At the r²SCAN+rVV10 level, amorphous Al–Hf–O (19 at.% Al, 17.5 at.% Hf and 63.5 at.% O) (remark: a learned potential made the glass; this method failed its lab check; its conductivities tend to be low) shows an Allen–Feldman thermal conductivity κ_AF at T = 600 K of 1.10 W/mK.
According to r²SCAN+rVV10, amorphous Zr–Hf–La–O–N (20.6 at.% Zr, 15.6 at.% Hf, 2.7 at.% La, 30.6 at.% O and 30.6 at.% N) (remark: a learned potential made the glass; this method failed its lab check; its conductivities tend to be low) has an Allen–Feldman thermal conductivity κ_AF at T = 100 K of 0.426 W/mK, an Allen–Feldman thermal conductivity κ_AF at T = 150 K of 0.589 W/mK, an Allen–Feldman thermal conductivity κ_AF at T = 200 K of 0.710 W/mK, an Allen–Feldman thermal conductivity κ_AF at T = 250 K of 0.797 W/mK, an Allen–Feldman thermal conductivity κ_AF at T = 400 K of 0.935 W/mK and an Allen–Feldman thermal conductivity κ_AF at T = 500 K of 0.977 W/mK.
At the r²SCAN+rVV10 level, amorphous Si67H23N10 at 2.330 g/cm³ (remark: a learned potential made the glass; this method failed its lab check; its conductivities tend to be low) shows an Allen–Feldman thermal conductivity κ_AF at T = 100 K of 0.373 W/mK, an Allen–Feldman thermal conductivity κ_AF at T = 150 K of 0.490 W/mK, an Allen–Feldman thermal conductivity κ_AF at T = 200 K of 0.562 W/mK, an Allen–Feldman thermal conductivity κ_AF at T = 250 K of 0.607 W/mK, an Allen–Feldman thermal conductivity κ_AF at T = 400 K of 0.670 W/mK and an Allen–Feldman thermal conductivity κ_AF at T = 500 K of 0.688 W/mK.
According to r²SCAN+rVV10, amorphous Al–Hf–Si–O (17 at.% Al, 14.1 at.% Hf, 5.1 at.% Si and 63.8 at.% O) (remark: a learned potential made the glass; this method failed its lab check; its conductivities tend to be low) has an Allen–Feldman thermal conductivity κ_AF at T = 600 K of 1.09 W/mK.
At the r²SCAN+rVV10 level, amorphous Ta–Si–Zr–O (16.5 at.% Ta, 7.6 at.% Si, 6.4 at.% Zr and 69.4 at.% O) (remark: a learned potential made the glass; this method failed its lab check; its conductivities tend to be low) shows an Allen–Feldman thermal conductivity κ_AF at T = 600 K of 0.804 W/mK.
According to r²SCAN+rVV10, amorphous SiC (mass density 2.86 g cm⁻³) (remark: a learned potential made the glass; this method failed its lab check; its conductivities tend to be low) has an Allen–Feldman thermal conductivity κ_AF at T = 100 K of 0.577 W/mK, an Allen–Feldman thermal conductivity κ_AF at T = 150 K of 0.943 W/mK, an Allen–Feldman thermal conductivity κ_AF at T = 200 K of 1.21 W/mK, an Allen–Feldman thermal conductivity κ_AF at T = 250 K of 1.39 W/mK, an Allen–Feldman thermal conductivity κ_AF at T = 400 K of 1.67 W/mK and an Allen–Feldman thermal conductivity κ_AF at T = 500 K of 1.76 W/mK.
At the r²SCAN+rVV10 level, amorphous La60Zr40 oxynitride with 5% N (remark: a learned potential made the glass; this method failed its lab check; its conductivities tend to be low) shows an Allen–Feldman thermal conductivity κ_AF at T = 600 K of 0.856 W/mK.
According to r²SCAN+rVV10, amorphous Si63La37 oxynitride with 30% N (remark: a learned potential made the glass; this method failed its lab check; its conductivities tend to be low) has an Allen–Feldman thermal conductivity κ_AF at T = 100 K of 0.344 W/mK, an Allen–Feldman thermal conductivity κ_AF at T = 150 K of 0.468 W/mK, an Allen–Feldman thermal conductivity κ_AF at T = 200 K of 0.558 W/mK, an Allen–Feldman thermal conductivity κ_AF at T = 250 K of 0.623 W/mK, an Allen–Feldman thermal conductivity κ_AF at T = 400 K of 0.738 W/mK and an Allen–Feldman thermal conductivity κ_AF at T = 500 K of 0.778 W/mK.
According to r²SCAN+rVV10, amorphous SiAsSe (atomic ratio Si:As:Se = 15:6:79) (remark: a learned potential made the glass; this method failed its lab check; its conductivities tend to be low) has an Allen–Feldman thermal conductivity κ_AF at T = 600 K of 0.127 W/mK.
At the r²SCAN+rVV10 level, amorphous Sb32As28S40 (remark: a learned potential made the glass; this method failed its lab check; its conductivities tend to be low) shows an Allen–Feldman thermal conductivity κ_AF at T = 600 K of 0.176 W/mK.
At the r²SCAN+rVV10 level, amorphous Si–Al–O–N (27.9 at.% Si, 12.5 at.% Al, 29.8 at.% O and 29.8 at.% N) (remark: a learned potential made the glass; this method failed its lab check; its conductivities tend to be low) shows an Allen–Feldman thermal conductivity κ_AF at T = 600 K of 1.60 W/mK.
According to r²SCAN+rVV10, amorphous GeTeSe (atomic ratio Ge:Te:Se = 12:38:50) (remark: a learned potential made the glass; this method failed its lab check; its conductivities tend to be low) has an Allen–Feldman thermal conductivity κ_AF at T = 600 K of 0.128 W/mK.